Nb3Sn (A15, Pm-3n, Z = 2, cubic phase) was studied experimentally, and its cell volume equals 148.3 Å³.